Calculated properties

orthorhombic Rh<sub>2</sub>Ni<sub>2</sub>Mg<sub>3</sub>In in Fmmm was studied in PBEsol, where its unit cell volume (Z = 4) equals 463.2 Å³.
Within r2SCAN+rVV10, orthorhombic Na<sub>3</sub>LaSb<sub>2</sub> in Pmn2<sub>1</sub> is found to have a unit cell volume (Z = 2) of 356.0 Å³.
Within SevenNet-0 (machine-learned potential), LaYAl2O6 in Imm2 is found to have a unit-cell volume of 216.3 Å³, a number of atoms in the cell of 20 and a volume per atom of 10.81 Å³.
MoGa15Si8Te8 in C2 was studied in r2SCAN+rVV10, where its cell volume V (64 atoms) equals 1631 Å³.
Within PET-OMAD-S (machine-learned potential), orthorhombic TiVN in Cmmm is found to have a conventional cell volume of 134.1 Å³, a number of atoms in the cell of 12 and a volume per atom of 11.17 Å³.
hexagonal Ca<sub>2</sub>AgAuAs<sub>2</sub> in P-6m2 was studied in r2SCAN, where its unit-cell volume (Z = 1) equals 134.1 Å³.
Within r2SCAN+U+rVV10, triclinic Ca<sub>7</sub>MnTaW<sub>7</sub>O<sub>32</sub> in P1 is found to have a cell volume (Z = 1) of 599.0 Å³ and a volume per atom of 12.48 Å³.
Within r2SCAN+rVV10, orthorhombic KCu<sub>2</sub>TaSe<sub>4</sub> in Ama2 is found to have a conventional cell volume of 810.9 Å³ and a number of formula units Z of 4.
Within HSE06, CuGe2As3 in Cc is found to have a unit-cell volume (24 atoms) of 528.0 Å³.
Within PBEsol, rhombohedral CaZrPd<sub>4</sub>Bi<sub>2</sub> in R-3m is found to have a volume of the conventional unit cell (hexagonal axes) of 472.6 Å³ and a number of atoms in the cell of 24.
Within r2SCAN, trigonal Mg<sub>3</sub>Cu<sub>3</sub>S<sub>4</sub>Te<sub>2</sub> in P3m1 is found to have a conventional cell volume of 269.8 Å³ and a number of atoms in the cell of 12.
Within r2SCAN+rVV10, monoclinic antimony pentoxide in C2/c is found to have a volume of the unit cell of 319.5 Å³ and a number of formula units Z of 4.
Within PET-OMAD-S (machine-learned potential), rhombohedral MgSnAs<sub>2</sub> in R3m is found to have a cell volume V (hexagonal axes, 12 atoms) of 331.0 Å³.
Within vdW-DF-C09, trigonal WTaSTe<sub>3</sub> in P3m1 is found to have a conventional cell volume (6 atoms) of 141.0 Å³.
Within PBEsol, orthorhombic LuGa<sub>2</sub>Al<sub>4</sub>P<sub>7</sub> in Imm2 is found to have a cell volume V of 599.3 Å³ and a number of formula units Z of 2.
hexagonal Ti<sub>2</sub>Ga in P6<sub>3</sub>/mmc was studied in r2SCAN, where its unit cell volume equals 96.72 Å³ and its number of atoms in the cell equals 6.
Within MACE-MPA-0 (machine-learned potential), tetragonal silica in I4/mmm is found to have a unit cell volume (Z = 8) of 427.5 Å³.
Within r2SCAN, rhombohedral silver bismuth telluride in R-3m is found to have a volume of the conventional unit cell (hexagonal axes, 12 atoms) of 355.9 Å³.
monoclinic InAlGaP<sub>3</sub> in Cm was studied in GFN1-xTB (tight binding), where its unit cell volume (24 atoms) equals 569.5 Å³ and its volume per atom equals 23.73 Å³.
Within PBE, orthorhombic LaRh in Cmcm is found to have a volume of the unit cell (8 atoms) of 191.4 Å³.
tetragonal TaCuAl<sub>2</sub> in P4/mmm was studied in r2SCAN, where its cell volume V equals 58.68 Å³, its number of atoms in the cell equals 4 and its volume per atom equals 14.67 Å³.
Within PBEsol, Y2InCu3O6 in C2/m is found to have a volume of the conventional unit cell of 352.0 Å³, a number of atoms in the cell of 24 and a volume per atom of 14.67 Å³.
Within r2SCAN, hexagonal ZnBe<sub>2</sub>Te<sub>3</sub> in P6<sub>3</sub>mc is found to have a volume of the conventional unit cell of 295.1 Å³ and a number of atoms in the cell of 12.
tetragonal Pb<sub>2</sub>BiNbO<sub>6</sub> in P4/mmm was studied in PET-OMat-S (machine-learned potential), where its unit cell volume equals 157.5 Å³, its number of atoms in the cell equals 10 and its volume per atom equals 15.75 Å³.